Simulation summary

| Formula | Space group | Method | Result |
|---|---|---|---|
| CaNiBr6 | R-3 | PET-OMAD-S (machine-learned potential) | unit cell volume (hexagonal axes, 24 atoms) 628.5 Å³ |
| cubic HfB | - | DFT (LDA) | volume of the unit cell 107.8 Å³; number of formula units Z 4 |
| Zn4S2SeTe | R3m | DFT-PBE | conventional cell volume (hexagonal axes) 558.7 Å³; number of atoms in the cell 24; volume per atom 23.28 Å³ |
| Zr2SnSiO8 | Pmmm | rigid-ion Morse (force field) | unit cell volume 138.0 Å³; number of formula units Z 1 |
| K6Au4BrCl | I4/mmm | BEEF-vdW | conventional cell volume 803.1 Å³; number of atoms in the cell 24 |
| BaMgPt2O6 | C2221 | DFT-r2SCAN | unit cell volume (40 atoms) 601.2 Å³; volume per atom 15.03 Å³ |
| HgZnTe2 | P-4m2 | DFT (LDA) | unit cell volume 121.9 Å³; number of atoms in the cell 4 |
| Sc3RhGaAl2SnGe | Pm | DFT-r2SCAN | volume of the unit cell 164.6 Å³; number of formula units Z 1 |
| NaMg4SbBi2 | P4/mmm | SevenNet-l3i5 (machine-learned potential) | conventional cell volume (8 atoms) 249.0 Å³ |
| Ti2Au2AlIn | Amm2 | r²SCAN+D3(BJ)+SOC | unit cell volume 203.7 Å³; number of formula units Z 2; volume per atom 16.97 Å³ |
| TaMo2ReS4Te4 | Pm | PBE+D3(BJ) | unit-cell volume 245.2 Å³; number of formula units Z 1; volume per atom 20.44 Å³ |
| BaSr2Hf3O9 | P-3m1 | DFT-PBEsol | unit cell volume 208.7 Å³; number of atoms in the cell 15 |